compound & space group & method & remark & result \\
\hline
ZrTiNi2 & Pm & PET-OMat-S (machine-learned potential) & doubtful & volume of the conventional unit cell 61.27 Å³; number of atoms in the cell 4 \\
Ag$_{3}$Co & I4/mmm, #139 & PBEsol & not the ground state & conventional cell volume 122.2 Å³; number of atoms in the cell 8; volume per atom 15.28 Å³ \\
Sc$_{3}$InN$_{4}$ & C2/m, #12 & MACE-MPA-0 (machine-learned potential) & - & volume of the unit cell (16 atoms) 188.1 Å³ \\
Rb$_{2}$CdZnBi$_{2}$ & P$\bar{6}$m2, #187 & PBEsol & - & cell volume V 223.8 Å³; number of atoms in the cell 6 \\
Ge$_{2}$STe & P4/mmm, #123 & PBEsol & - & cell volume V 90.75 Å³; number of formula units Z 1; volume per atom 22.69 Å³ \\
vacancy-ordered double perovskite rubidium hexabromostannate & - & MACE-MPA-0+D3(BJ) (machine-learned potential) & - & volume of the unit cell 1214 Å³; number of atoms in the cell 36 \\
Ti$_{2}$CuZn & Cmmm, #65 & r²SCAN+rVV10 & - & cell volume 118.3 Å³; number of formula units Z 2 \\
Y2CoMnCSi2 & Cm & PET-OMat-S (machine-learned potential) & - & volume of the conventional unit cell (Z = 2) 218.0 Å³ \\
T2-MgAl$_{2}$C$_{2}$ & - & r2SCAN & - & unit cell volume 56.95 Å³; number of formula units Z 1 \\
Co$_{2}$IrPt & Pmma, #51 & r2SCAN & - & unit cell volume (Z = 2) 104.2 Å³ \\
H$_{4}$B$_{2}$O$_{4}$ (tetrahydroxydiboron) & P2$_{1}$/c, #14 & BLYP & it relaxed far from the starting structure & cell volume V 972.0 Å³; number of formula units Z 4; volume per atom 24.30 Å³ \\
GaGeI$_{5}$ & P$\bar{1}$, #2 & r²SCAN+D4 & - & unit cell volume (14 atoms) 580.7 Å³ \\